Calculated properties

rhombohedral CsTlO<sub>2</sub> in R-3m; r²SCAN; cell volume (hexagonal axes) 221.4 Å³; number of atoms in the cell 12
orthorhombic Cs<sub>2</sub>La<sub>2</sub>ZnCdTe<sub>6</sub> in Amm2; SevenNet-l3i5 (machine-learned potential); cell volume 986.3 Å³; number of atoms in the cell 24